DFT results

Crystal & Symmetry & System & Functional & Result \\
\hline
juangodoyite Na2Cu(CO3)2 & P21/c & (001) surface, ending in NaO over CO & r2SCAN & surface energy 0.4 J/m2 \\
RbCdCO$_3$F & P$\bar{6}$c2, #188 & - & r2SCAN & vibrational free energy (50 K) 77 meV/atom; vibrational free energy (100 K) 73 meV/atom; vibrational free energy (200 K) 58 meV/atom; vibrational free energy (298 K) 35 meV/atom; vibrational free energy (600 K) -71 meV/atom; vibrational free energy (1000 K) -263 meV/atom \\
CdSnAs$_2$(110) covered by NaBr(110), fit 2 & - & - & r2SCAN+rVV10 with HSE06 band edges & valence offset (film less substrate) -2.74 eV; conduction offset (film less substrate) 2.40 eV \\
Nb$_{16}$Ta$_{28}$CsSb$_8$ & P4/mmm, #123 & - & r2SCAN & volume 22 Å³/atom \\
Mn$_5$HgBr$_{12}$ & C2/m, #12 & - & HSE06 & sizes of the largest moments within atomic spheres (Mn) 4.58 μB \\
Pd$_6$NiMo$_2$ & Fmmm, #69 & - & r2SCAN & states at the Fermi level per eV per atom of its element (Mo 4d) 1.33; states at the Fermi level per eV per atom of its element (Ni 3d) 1.19; states at the Fermi level per eV per atom of its element (Pd 4d) 0.47 \\
Zn$_6$Pt$_3$Sr$_2$ & P$\bar{6}$2m, #189 & - & r2SCAN & reflectance (450 nm) 60 %; reflectance (550 nm) 63 %; reflectance (633 nm) 67 %; reflectance (650 nm) 68 % \\
Sr$_2$V$_{0.75}$Cr$_{0.25}$O$_4$ & I4/mmm, #139 & random-alloy phase & HSE06 & calculated band gap 1.8 eV \\